DFT results

| Compound | Symmetry | System | Functional | Result |
|---|---|---|---|---|
| LiAlTe2 | P-3m1 | - | PBEsol | lowest q = 0 optical phonon frequency ν_opt (minus sign if imaginary) 93.98 cm⁻¹; average ε_∞ 10.86; average κ_L at 300 K 2.239 W m⁻¹ K⁻¹; κ_L perpendicular to c at 300 K 2.789 W m⁻¹ K⁻¹; c-axis lattice thermal conductivity at 300 K 1.140 W m⁻¹ K⁻¹; mean phonon thermal conductivity κ_ph at 300 K, excluding phonon-isotope scattering 2.272 W m⁻¹ K⁻¹ |
| AsBiSeZn | #160 | - | PET-OMat-S (machine-learned potential) | lowest q = 0 optical phonon frequency ν_opt (minus sign if imaginary) 29.70 cm⁻¹ |
| BeBr5CsMg | #1 | - | PBEsol | lowest q = 0 optical phonon frequency ν_opt (minus sign if imaginary) 28.04 cm⁻¹; average ε_∞ 3.004; direction-averaged n(0) 1.733 |
| Hg5SSe4 | #82 | - | r2SCAN | lowest q = 0 optical phonon frequency ν_opt (minus sign if imaginary) 19.00 cm⁻¹ |
| Al2CO | I-42d | - | PET-OMat-S (machine-learned potential) | lowest q = 0 optical phonon frequency ν_opt (minus sign if imaginary) 260.7 cm⁻¹; average κ_L at 300 K 30.52 W m⁻¹ K⁻¹; κ_L perpendicular to c at 300 K 28.91 W m⁻¹ K⁻¹; c-axis lattice thermal conductivity at 300 K 33.74 W m⁻¹ K⁻¹; mean phonon thermal conductivity κ_ph at 300 K, excluding phonon-isotope scattering 30.57 W m⁻¹ K⁻¹ |
| MoNb2Ti | #71 | - | MACE-MPA-0 (machine-learned potential) | lowest q = 0 optical phonon frequency ν_opt (minus sign if imaginary) 152.0 cm⁻¹ |
| CLiNS | #160 | - | rev-vdW-DF2 | lowest q = 0 optical phonon frequency ν_opt (minus sign if imaginary) 94.57 cm⁻¹ |
| Fe2W | #227 | - | SevenNet-l3i5 (machine-learned potential) | lowest q = 0 optical phonon frequency ν_opt (minus sign if imaginary) 82.22 cm⁻¹ |
| Pt3Ti2Zn | #12 | - | MACE-MPA-0 (machine-learned potential) | lowest q = 0 optical phonon frequency ν_opt (minus sign if imaginary) 53.52 cm⁻¹ |
| Cs2Ga2As2O | C2/m | - | SevenNet-l3i5 (machine-learned potential) | lowest q = 0 optical phonon frequency ν_opt (minus sign if imaginary) 40.56 cm⁻¹ |
| AlNi2V | #123 | +2% biaxial (001) strain at constant perpendicular cell length | PBEsol | lowest q = 0 optical phonon frequency ν_opt (minus sign if imaginary) 157.9 cm⁻¹ |
| In7P6Sb | R3m | +3% shear strain between [1-100] and [11-20] | PBEsol | lowest q = 0 optical phonon frequency ν_opt (minus sign if imaginary) 24.04 cm⁻¹ |